First-principles data

When a Cu2ZnGeTe4(100)/AgAlSe2(101) junction is calculated with r2SCAN+rVV10, the minimum distance across the interface d_min is 2.36 angstrom.
We ran r2SCAN+rVV10 on a Zr(0001)/Li3As(10-10) junction, fit 3 and found that its minimum distance across the interface d_min is 2.86 angstrom and its interfacial dipole energy is 2.46 eV.
When a LaMg(100)/HfPdSn(100) junction is calculated with r2SCAN+rVV10, the minimum distance across the interface d_min is 2.94 angstrom and the interfacial dipole energy is -1.52 eV.
We ran r2SCAN+rVV10 on a NiSi2(110)/rhombohedral LaAlO3(10-14) junction and found that its minimum distance across the interface d_min is 1.68 angstrom and its interfacial dipole energy is 0.85 eV.
When an YPt3(110)/In6S7(100) junction is calculated with r2SCAN+rVV10, the minimum distance across the interface d_min is 2.28 angstrom and the interfacial dipole energy is 0.07 eV.
When a ScAl3(100)/Cu2ZnSiTe4(001) junction is calculated with r2SCAN+rVV10, the minimum distance across the interface d_min is 2.61 angstrom and the interfacial dipole energy is -0.14 eV.
When a LuS(100)/PdSe2(001) junction is calculated with r2SCAN+rVV10, the minimum distance across the interface d_min is 2.73 angstrom and the interfacial dipole energy is -2.23 eV.
When a MgAg(110)/GaSe(0001) (P63/mmc) junction is calculated with r2SCAN+rVV10, the minimum distance across the interface d_min is 2.84 angstrom and the interfacial dipole energy is 0.31 eV.
When a Ti3Al(0001)/CuBr(110) junction is calculated with r2SCAN+rVV10, the minimum distance across the interface d_min is 2.42 angstrom and the interfacial dipole energy is -0.510 eV.
We ran r2SCAN+rVV10 on a Co2Si(101)/Pb2ZrTiO6(100) [perovskite (110)] junction and found that its minimum distance across the interface d_min is 1.69 angstrom and its interfacial dipole energy is 0.91 eV.
We ran r2SCAN+rVV10 on a K(100)/SrMoO4(001) junction and found that its minimum distance across the interface d_min is 2.66 angstrom and its interfacial dipole energy is -1.20 eV.
When P42/mnm TaO2(110) on Pnma Ca3SiO(110) is calculated with r2SCAN+rVV10, the minimum distance across the interface d_min is 2.22 angstrom and the interfacial dipole energy is 1.60 eV.
We ran r2SCAN+rVV10 on a Ni(111)/Rb2P3(111) junction and found that its minimum distance across the interface d_min is 2.10 angstrom and its interfacial dipole energy is 3.26 eV.
When a K(110)/HfSe3(001) junction is calculated with r2SCAN+rVV10, the minimum distance across the interface d_min is 3.16 angstrom and the interfacial dipole energy is -2.61 eV.
We ran r2SCAN+rVV10 on Pnnm CuSe2(010) on R-3c InF3(10-14), fit 2 and found that its minimum distance across the interface d_min is 2.13 angstrom and its interfacial dipole energy is -2.43 eV.
When a BaMg2As2(10-11)/SiC(100) (F-43m) junction, fit 2 is calculated with r2SCAN+rVV10, the minimum distance across the interface d_min is 2.10 angstrom and the interfacial dipole energy is -2.93 eV.
When a ZrTe2(0001)/Ca3BiN(110) junction is calculated with r2SCAN+rVV10, the minimum distance across the interface d_min is 3.07 angstrom.
When P63/mcm Zr5Al3C(0001) on I222 Ag2BaSnS4(010), fit 2 is calculated with r2SCAN+rVV10, the minimum distance across the interface d_min is 2.28 angstrom and the interfacial dipole energy is -1.62 eV.
We ran r2SCAN+rVV10 on Fm-3m Cu(110) on I-42d AgAlTe2(110) and found that its minimum distance across the interface d_min is 2.46 angstrom and its interfacial dipole energy is 0.0618 eV.
We ran r2SCAN+rVV10 on a PtIn2(111)/InSbS3(001) junction and found that its minimum distance across the interface d_min is 2.48 angstrom and its interfacial dipole energy is -0.218 eV.
We ran r2SCAN+rVV10 on Cmcm BaZnOS(010) on Fd-3m Ge(100) and found that its minimum distance across the interface d_min is 2.55 angstrom.
When a Cu(111)/AlPO4(0001) junction is calculated with r2SCAN+rVV10, the minimum distance across the interface d_min is 2.03 angstrom and the interfacial dipole energy is -1.24 eV.
When a TaSi2(10-10)/LaCuOS(102) junction is calculated with r2SCAN+rVV10, the minimum distance across the interface d_min is 1.91 angstrom and the interfacial dipole energy is 0.216 eV.
When an Os(10-10)/NbBO4(100) junction, fit 2 is calculated with r2SCAN+rVV10, the minimum distance across the interface d_min is 1.95 angstrom and the interfacial dipole energy is -0.333 eV.
We ran r2SCAN+rVV10 on Fddd TiGe2(111) on Fm-3m BaO(100) and found that its minimum distance across the interface d_min is 1.89 angstrom and its interfacial dipole energy is 2.64 eV.
When a Cu3NbSe4(100)/SrTiO3(100) junction is calculated with r2SCAN+rVV10, the minimum distance across the interface d_min is 1.85 angstrom.
We ran r2SCAN+rVV10 on P63/mmc AuSn(10-11) on C2/m HgCdO2(100) and found that its minimum distance across the interface d_min is 2.00 angstrom and its interfacial dipole energy is -0.31 eV.
When a Sr2In2O5(100)/InP(100) junction is calculated with r2SCAN+rVV10, the minimum distance across the interface d_min is 2.02 angstrom.
We ran r2SCAN+rVV10 on Pm-3n V3Sb(110) on F-43m AlP(110) and found that its minimum distance across the interface d_min is 2.34 angstrom and its interfacial dipole energy is -0.75 eV.
When a Ba2In2O5(100)/Mg2NF(001) junction is calculated with r2SCAN+rVV10, the minimum distance across the interface d_min is 2.00 angstrom.
We ran r2SCAN+rVV10 on a Cu(111)/ZrSe3(001) junction and found that its minimum distance across the interface d_min is 2.49 angstrom and its interfacial dipole energy is 0.0409 eV.
We ran r2SCAN+rVV10 on a Hf(0001)/Cu2CdGeTe4(103) junction and found that its minimum distance across the interface d_min is 2.68 angstrom and its interfacial dipole energy is -0.33 eV.